We ran r2SCAN on Ba2GeSi in P21/m, no. 11 and found that its electronic DOS at the Fermi energy is 0.23 per eV per atom. We ran r2SCAN on La2YAu2 in P4/mbm, no. 127 and found that its electronic DOS at the Fermi energy is 1.01 per eV per atom. We ran r2SCAN on NiRhPdGa in F-43m and found that its electronic DOS at the Fermi energy is 0.97 per eV per atom. When Ti6Rh7Al16 in Fm-3m, no. 225 is calculated with r2SCAN, the electronic DOS at the Fermi energy is 0.54 per eV per atom. We ran r2SCAN on MnNi3Rh4 in Pmma and found that its electronic DOS at the Fermi energy is 1.03 per eV per atom. We ran r2SCAN on PbYbCuSe3 in Pnma, no. 62 and found that its electronic DOS at the Fermi energy is 0.69 per eV per atom. When La4Bi2PSe in P2/m, no. 10 is calculated with r2SCAN+rVV10, the electronic DOS at the Fermi energy is 0.32 per eV per atom. We ran r2SCAN on BaAgSn3 in I4mm and found that its electronic DOS at the Fermi energy is 0.25 per eV per atom. We ran r2SCAN+rVV10 on Cs4La3PaSe8 in R-3m, no. 166 and found that its electronic DOS at the Fermi energy is 0.40 per eV per atom. We ran r2SCAN on Y2NbRuSi2 in P-4m2, no. 115 and found that its electronic DOS at the Fermi energy is 0.57 per eV per atom. We ran r2SCAN on Ca2Ni3Ge2 in Pmma and found that its electronic DOS at the Fermi energy is 0.56 per eV per atom. When La4As2PTe in P2/m is calculated with r2SCAN+rVV10, the electronic DOS at the Fermi energy is 0.27 per eV per atom. We ran r2SCAN on MgNi3In2 in Cmmm, no. 65 and found that its electronic DOS at the Fermi energy is 0.51 per eV per atom. When Ni2RhZn6 in P-3m1, no. 164 is calculated with r2SCAN, the electronic DOS at the Fermi energy is 0.49 per eV per atom. We ran r2SCAN on Pt5Sn2 in P4/mmm and found that its electronic DOS at the Fermi energy is 0.18 per eV per atom. When Ba3Zn8In3 in Immm, no. 71 is calculated with r2SCAN, the electronic DOS at the Fermi energy is 0.58 per eV per atom. We ran r2SCAN on Ca2MgNi2 in C2/c, no. 15 and found that its electronic DOS at the Fermi energy is 0.45 per eV per atom. We ran r2SCAN on La5CoSi2 in Pbam, no. 55 and found that its electronic DOS at the Fermi energy is 0.70 per eV per atom. When Ca2Mg6Sn3 in P-62m, no. 189 is calculated with r2SCAN, the electronic DOS at the Fermi energy is 0.27 per eV per atom. When CaMg8Ga4 in I4/mmm, no. 139 is calculated with r2SCAN, the electronic DOS at the Fermi energy is 0.34 per eV per atom. We ran r2SCAN on Ba5Au5Zn2 in C2/m, no. 12 and found that its electronic DOS at the Fermi energy is 0.70 per eV per atom. We ran r2SCAN on LaYSc2 in Amm2, no. 38 and found that its electronic DOS at the Fermi energy is 1.01 per eV per atom. We ran r2SCAN on Pd8Ge2As in Immm, no. 71 and found that its electronic DOS at the Fermi energy is 0.33 per eV per atom. We ran r2SCAN on NdAgAs2 in P4/nmm, no. 129 and found that its electronic DOS at the Fermi energy is 0.21 per eV per atom.